Calculated properties

r2SCAN gives GaN (P4_2/mnm) a phononic thermal conductivity κ_ph parallel to the crystallographic a axis at 300 K from the BTE at the r2SCAN level of 134.69 W/(m·K), a κ_L along b at 300 K (r2SCAN, phonon BTE) of 134.69 W/(m·K), a κ_L,c(300 K) from DFT (r2SCAN) + phonon BTE of 183.46 W/(m·K), a phonon mean free path at which the normalized cumulative κ_L reaches 0.5 (BTE with r2SCAN, T = 300 K) of 702.5 nm, a Tr(κ_L)/3 of the isotopically pure material at 300 K (BTE, r2SCAN functional) of 162.32 W/(m·K) and a relative weight of four-phonon processes in the scattering of heat-conducting phonons at 300 K (r2SCAN Boltzmann transport) of 4.5 %. When GaN (P63mc) is measured, the thermal conductivity is 2 W/(cm K), or 200 W/(m K) (single crystal, 1e+18 carriers per cm³, in the basal plane, 298 K, n-type, laser flash) and the thermal conductivity is 200 W/(m K) (along c). r2SCAN+DMFT at 600 K with a fixed double counting gives Ni6AlGe (P4/mmm) a magnetic-ion PDOS normalized to the total DOS at the poorer DMFT gap edge (0 when the gap is absent or determined by a wide band) of 0.00 %. r2SCAN with spin–orbit coupling predicts that mobile electrons in BaPdAs2 (Cmcm) (remark: The undoped crystal's own electrons and holes change the coefficient by 10 μV/K or more up to 10²¹ per cm³ at 300 K, up to 10²¹ at 600 K and up to 10²¹ at 900 K, and the second set's often at heavier doping and lower temperature too. Those values, of which some even have their sign reversed, hang on the overlap, and on giving electrons and holes the same relaxation time. r2SCAN can close a real gap) has a S at carrier concentration 1e+18 cm⁻³ and T = 600 K of 1 μV/K, a S at carrier concentration 1e+19 cm⁻³ and T = 600 K of 1 μV/K and a S at carrier concentration 1e+20 cm⁻³ and T = 600 K of 1 μV/K. r2SCAN+rVV10 predicts that BaTm2Se4 (Pnma) (at 300 K) has a κ_L along a of 1.9 W/(m·K), a b-axis lattice thermal conductivity of 4.0 W/(m·K) and a κ_L along c of 2.0 W/(m·K). r2SCAN gives GdLu3S6 (P2_1/m) an average electron effective mass of 0.72 m_e. r2SCAN+rVV10 predicts that the face-centered cubic Pt(100)/cubic GaSb(100) interface (remark: this method failed a lab check: work of separation) has a work of separation per unit area of 3.67 J/m^2. r2SCAN+rVV10 with HSE06 band edges gives the tetragonal LaOF(001)/anti-Ruddlesden-Popper Na4OI2(001) heterointerface a band offset VBM(LaOF) − VBM(Na4OI2) of -1.66 eV and a band offset CBM(LaOF) − CBM(Na4OI2) of 1.01 eV. r2SCAN predicts that NiRu2Rh2 (C2/c) has a Ni atomic magnetic moment μ(Ni) of 0.53 Bohr magnetons, a Ru atomic magnetic moment μ(Ru) of 0.11 Bohr magnetons and a Rh atomic magnetic moment μ(Rh) of 0.14 Bohr magnetons. r2SCAN gives LuZnSn2 (P4/nmm) a n(Sn 5s) per atom summed over filled states of 1.4, an E_F-referenced center of mass of the occupied Sn 5s partial DOS of -7.49 eV, a n(Sn 5p) per atom summed over filled states of 2.9 and an E_F-referenced center of mass of the occupied Sn 5p partial DOS of -3.01 eV. HSE06+D3(BJ) gives CH3F (P2_1/c) a calculated bandgap energy of 8.90 eV. r2SCAN+rVV10 gives CsHoSiS4 (P2_12_12_1) a dω/dP of the highest-frequency phonon of 7.9 cm-1/GPa, a Gruneisen parameter of the highest phonon mode of 0.40, a smallest Gruneisen parameter of phonon modes at 50 cm-1 and above of 0.19 and a volumetric elastic modulus of 29 GPa. r2SCAN gives ZrTiBi (P4/nmm) a modulus of the Ti atomic spin moment with SO coupling of 0.38 Bohr magnetons. r2SCAN predicts that KEu2CuS6 (Fddd) has a volume of 24.1 Å³ per atom. r2SCAN gives Y6TaO12 (R-3) a rigidity modulus of 78.7 GPa, a modulus of elasticity of 203 GPa, a negative ratio of transverse to axial strain of 0.29, a theoretical density of 5.85 g/cm3, a bulk modulus (K) of 163 GPa and an A_U of 0.06. PBEsol predicts that AgCuSb (F-43m) has a softest optical mode frequency at q = 0 (negative if unstable) of 87.05 cm⁻¹. r2SCAN predicts that a (111)-oriented Zr3Zn3N surface (Fd-3m) (outermost layer Zn3N, subsurface Zn) has a vacuum work function of 4.40 eV. r2SCAN+rVV10 gives the BaO(001)/Na(110) interface a separation between the metal and substrate slabs of 3.22 Å. HSE06 predicts that NaScIn2Br6 (R3) has a calculated minimum direct band gap of 3.55 eV and a calculated fundamental gap including spin–orbit effects of 3.52 eV. r2SCAN+U, with PBEsol+U's ε∞ predicts that Ca2FeAlPO3 (P4/nmm) has an ε(0) of 22.2. PBEsol predicts that Rh7Sn3 (C2/m) has a D(E) averaged from about 0.2 eV below to about 0.2 eV above E_F of 0.659 states/eV per atom. r2SCAN+rVV10 gives Rb2Cd3Cl8 (C2/m) a calculated minimum direct band gap of 4.32 eV. PBEsol+DMFT at 600 K with a fixed double counting gives ordered Fe5Ge1.5Si1.5 (P-62m) (double counting: fixed, bands: pbesol, kelvin: 600) a magnetic-ion PDOS normalized to the total DOS at the poorer DMFT gap edge (0 when the gap is absent or determined by a wide band) of 0.00 %. PBE0 predicts that Ca5Ga6O14 (Cmc21) (remark: without LO-TO splitting) has a highest-frequency Γ mode without LO–TO splitting of 791 cm⁻¹. r2SCAN gives Ca5Ag6In (Immm) a width of the hyperbolic region of 0.00 eV and an average interband ε₂ between 800 and 2500 nm of 42.